First-principles data

## Zr<sub>6</sub>CuZn (No. 200)
GGA-PBEsol results
unit cell volume: 156.1 Å³
number of atoms in the cell: 8

## Tl<sub>2</sub>HgBr<sub>4</sub> (No. 12)
HSE results
volume of the unit cell (14 atoms): 523.8 Å³

## antiperovskite Ca<sub>3</sub>BiN
r²SCAN results
cell volume (Z = 1): 116.6 Å³

## Fe<sub>3</sub>ZnGe<sub>2</sub> (No. 191)
r²SCAN results
cell volume (12 atoms): 175.7 Å³
volume per atom: 14.64 Å³

## WMoS<sub>4</sub> (No. 187)
optB88-vdW results
cell volume: 110.8 Å³
number of formula units Z: 1
volume per atom: 18.47 Å³

## Zr<sub>2</sub>PtRu<sub>3</sub>Si<sub>4</sub> (No. 115)
vdW-DF2 results
volume of the unit cell: 169.5 Å³
number of formula units Z: 1
volume per atom: 16.95 Å³

## CuGaI<sub>4</sub> (No. 10)
r²SCAN+D3(BJ) results
unit cell volume: 186.1 Å³
number of formula units Z: 1

## TaNbN<sub>2</sub> (No. 156)
GGA-PBEsol results
unit cell volume: 154.0 Å³
number of formula units Z: 3

## potassium hyperoxide (KO<sub>2</sub>) (No. 71)
r²SCAN results
conventional cell volume: 100.8 Å³
number of atoms in the cell: 6
volume per atom: 16.80 Å³

## Li<sub>3</sub>CoN<sub>2</sub> (No. 115)
r²SCAN results
cell volume: 52.86 Å³
number of atoms in the cell: 6

## GaAl<sub>2</sub>N<sub>3</sub> (No. 156)
revPBE results
cell volume V: 66.92 Å³
number of formula units Z: 1

## Mg4SeSTe2 (Aem2)
optPBE-vdW results
unit cell volume: 938.2 Å³
number of formula units Z: 4

## Be<sub>3</sub>CdZn<sub>2</sub>Se<sub>6</sub> (No. 156)
OFR2 results
unit cell volume: 247.0 Å³
number of atoms in the cell: 12

## Na<sub>2</sub>AgPdCl<sub>6</sub> (No. 1)
r²SCAN results
unit cell volume: 232.5 Å³
number of atoms in the cell: 10

## SnO2 (I4/m)
r²SCAN results
cell volume V (Z = 8): 364.0 Å³

## MnFe6Co (P4/mmm)
r²SCAN results
cell volume: 94.40 Å³
number of formula units Z: 1